Computed values

Calculations on Li₅H₄F (R3̄m) with r2SCAN yield a mean electron mass of 0.50 m_e.
With r2SCAN, we obtain for SrNb (Pbcm) (remark: the magnetic order is undecided) a net moment of 0.01 μB/atom.
With r2SCAN, we obtain for Y₃LaN₄ (P2/c) (remark: has imaginary modes) a most imaginary phonon frequency of -51 cm-1 and a highest phonon frequency of 555 cm-1.
With HSE06, as a correction to r2SCAN+rVV10, we obtain for a chalcopyrite copper thiogallate(110) slab (I4̄2d) (against: water) a surface ionisation energy by HSE06 of 6.00 eV and a surface electron affinity by HSE06 of 3.80 eV.